{"formula": "AgBi2RuO8", "sg": "Cmmm", "xc": "DFT (r2SCAN)", "mean on site force constant (Ag) [N/m]": 214, "mean on site force constant (Bi) [N/m]": 271, "mean on site force constant (Ru) [N/m]": 415, "mean on site force constant (O) [N/m]": 148}
{"formula": "Rb2HfMoN4", "sg": "I-4, no. 82", "xc": "DFT (r2SCAN)", "electron mass (in the ab plane) [m_e]": 0.63, "electron mass (along c) [m_e]": 1.4}